tetragonal CrPd₆Zn (space group P4/mmm, no. 123), uud state / AM05 (remark: doubtful) / energy relative to the ferromagnetically initialized state -31.45 meV per Cr atom